First-principles data

HfTiSi4 [Amm2] by GGA-PBEsol → conventional cell volume 179.0 Å³, number of formula units Z 2